| Formula | Space group | Method | Result |
|---|---|---|---|
| Ga3AlTeSe3 | P3m1, #156 | CHGNet 0.3.0+D3(BJ) (machine-learned potential) | conventional cell volume 400.4 Å³; number of formula units Z 2; volume per atom 25.02 Å³ |
| Li2SmCuAs2 | P3m1, #156 | r²SCAN | conventional cell volume 103.0 Å³; number of formula units Z 1 |
| LuAuAg | I4mm | TM | conventional cell volume 116.9 Å³; number of formula units Z 2 |
| Y2CuGe2O8 | Cm, #8 | r2SCAN+U | conventional cell volume (Z = 4) 618.3 Å³; volume per atom 11.89 Å³ |
| Ag2Zn3In3 | R32 | LDA | conventional cell volume (hexagonal axes) 426.8 Å³; number of atoms in the cell 24; volume per atom 17.78 Å³ |
| HgP15 | P-1, #2 | r2SCAN+rVV10 | conventional cell volume 669.8 Å³; number of atoms in the cell 32; volume per atom 20.93 Å³ |
| K2Li4AsSb | Pmm2, #25 | GGA-PBEsol | conventional cell volume 199.0 Å³; number of formula units Z 1 |
| BaPb2Te3 | P-3m1, #164 | vdW-DF2 | conventional cell volume (Z = 1) 249.8 Å³ |
| K2Be2AsBi | P-6m2 | SCAN | conventional cell volume (6 atoms) 155.4 Å³; volume per atom 25.89 Å³ |
| CeRu3Ge2 | P6/mmm, #191 | GGA-PBE | conventional cell volume 103.9 Å³; number of formula units Z 1 |
| AgCdSb | F-43m, #216 | LDA | conventional cell volume 272.9 Å³; number of formula units Z 4; volume per atom 22.74 Å³ |
| Zr3TaSe8 | R-3m, #166 | r2SCAN+rVV10 | conventional cell volume (hexagonal axes) 910.9 Å³; number of atoms in the cell 36; volume per atom 25.30 Å³ |
| 1T-SnSe2 | P-3m1 | r2SCAN+D3(BJ) | conventional cell volume (3 atoms) 78.89 Å³; volume per atom 26.30 Å³ |
| Cs3Nb2AsSe11 | Cc, #9 | rVV10 | conventional cell volume (Z = 4) 2162 Å³; volume per atom 31.79 Å³ |
| Ge3As4 | P63/m, #176 | PET-OMat-S (machine-learned potential) | conventional cell volume 386.0 Å³; number of formula units Z 2 |
| PdTe2 | P-3m1, #164 | vdW-DF-cx | conventional cell volume 72.42 Å³; number of formula units Z 1; volume per atom 24.14 Å³ |
| Ga2AlP2N | I-4m2, #119 | LDA | conventional cell volume 201.7 Å³; number of formula units Z 2 |
| BaNi2Ga | P63/mmc, #194 | GGA-PBEsol | conventional cell volume (Z = 2) 161.7 Å³ |
| LiCuMgSe2 | P3m1, #156 | r²SCAN | conventional cell volume (Z = 1) 90.05 Å³ |
| SrCrF4 | I4/mcm, #140 | r2SCAN+U | conventional cell volume (Z = 4) 351.8 Å³ |
| Cs2CuTaSe4 | C2, #5 | HSE06 | conventional cell volume 561.8 Å³; number of atoms in the cell 16 |
| Ti6Ge2Si | P-62m, #189 | PET-MAD-S 1.6 (machine-learned potential) | conventional cell volume 145.3 Å³; number of formula units Z 1; volume per atom 16.14 Å³ |
| Zr4AuC2Bi | P-6m2, #187 | r²SCAN | conventional cell volume 143.0 Å³; number of atoms in the cell 8 |
| SrHf2N3 | P-3m1, #164 | r2SCAN+rVV10 | conventional cell volume (Z = 1) 78.96 Å³ |